[r2SCAN+U] FeNa₃O₃ in Cc: C46 = 3.2 GPa